Li_Sr in BaSr₂O₃ in Immm was studied in r2SCAN with HSE06 band edges (remark: further charges may be stable), where its E(0/-1) - E_VBM equals 0.51 eV and its E_CBM - E(0/-1) equals 3.41 eV.
C on O's site in Lu2SiO5 in P21/c (site 4e at 0.29 0.06 0.3) was studied in r2SCAN with HSE06 band edges, where its E(+4/+3) - E_VBM equals 1.37 eV, its E_CBM - E(+4/+3) equals 4.98 eV, its E(+3/+2) - E_VBM equals 2.11 eV, its E_CBM - E(+3/+2) equals 4.24 eV, its E(-1/-2) - E_VBM equals 4.26 eV and its E_CBM - E(-1/-2) equals 2.08 eV.
Within r2SCAN+rVV10 with HSE06 band edges, interstitial Sm in Na3SmBr6 in R-3 (remark: 4f levels left out) is found to have an E(+3/+2) - E_VBM of 2.92 eV, an E_CBM - E(+3/+2) of 2.66 eV, an E(+2/+1) - E_VBM of 3.72 eV, an E_CBM - E(+2/+1) of 1.87 eV, an E(+1/0) - E_VBM of 4.36 eV and an E_CBM - E(+1/0) of 1.23 eV.
Within HSE06, V_Sr in Sr₂SnS₄ in Ama2 (Wyck. 4b, frac. coords. 0.25 0.19 0.46) is found to have an E(0/-2) - E_VBM of 1.29 eV and an E_CBM - E(0/-2) of 2.32 eV.
Within r2SCAN with HSE06 band edges, Nb_Hf in Ba₄Hf₃O₁₀ in I4/mmm (on the 2a site, fractional coordinates 0, 0, 0) is found to have an E(0/-1) - E_VBM of 4.43 eV.
Within DD-RSH-CAM, Hᵢ in half-Heusler YNiSb is found to have an E(+1/0) - E_VBM of 0.16 eV and an E_CBM - E(+1/0) of 0.03 eV.
C_N–Ge_Al in aluminum nitride was studied in r2SCAN, where its E(+1/0) - E_VBM equals 0.45 eV and its E(0/-2) - E_VBM equals 4.81 eV.
Within PBE0, Mg_Si–Hᵢ in α-quartz silica (remark: the host may rearrange around Mg_Si–H_i(+2); the host may rearrange around Mg_Si–H_i(+1)) is found to have an E(+2/+1) - E_VBM of 0.79 eV.